Simulation summary

We ran r²SCAN+U on nickel aluminum tantalum oxide (NiAlTaO₆) (Pbcn) and found that its calculated minimum direct band gap is 2.07 eV.
When TlCeMgBr6 (P-31c) is calculated with HSE06, the calculated minimum direct band gap is 4.52 eV.
We ran GW (G0W0@HSE06) on HgCdSe2 (R3m) and found that its calculated minimum direct band gap is 0.75 eV, its Z_VBM is 0.74 and its quasiparticle weight at the conduction band minimum is 0.77.
When lithium calcium tin telluride (Li₂CaSn₂Te₄) (R3m) is calculated with r²SCANh, the calculated minimum direct band gap is 1.32 eV, the calculated SOC-corrected band gap is 1.09 eV, the crystallographic density Dx is 5.02 g/cm³ and the formation energy ΔEcp relative to the most competing phases is 30 meV/atom.
We ran HSE06 on sodium nickel oxide (Na₂Ni₃O₆) (P-1) and found that its calculated minimum direct band gap is 0.22 eV.
When ordered NpBr₀.₅Cl₂.₅ (Pm) is calculated with HSE06, the calculated minimum direct band gap is 3.76 eV.
We ran HSE06 on cesium lanthanum copper sulfide (Cs₂La₄Cu₄S₉) (C2/m) and found that its calculated minimum direct band gap is 1.51 eV and its calculated SOC-corrected band gap is 1.37 eV.
When Br₁₂Ca₇S (R-3) is calculated with HSE06, the calculated minimum direct band gap is 5.61 eV, the calculated SOC-corrected band gap is 5.33 eV and the calculated direct band gap with SOC is 5.55 eV.
We ran r²SCANh on PPtSb (P2₁3) and found that its calculated minimum direct band gap is 1.34 eV, its crystallographic density Dx is 10.20 g/cm³ and its formation energy ΔEcp relative to the most competing phases is 86 meV/atom.
We ran HSE06 on RbBaPdF6 (Imma) and found that its calculated minimum direct band gap is 3.27 eV.
When Cl₈Li₆V Suzuki phase is calculated with HSE06, the calculated minimum direct band gap is 4.53 eV.
We ran HSE06 on thallium ruthenium chloride (TlRuCl₆) (C2/c) and found that its calculated minimum direct band gap is 0.64 eV.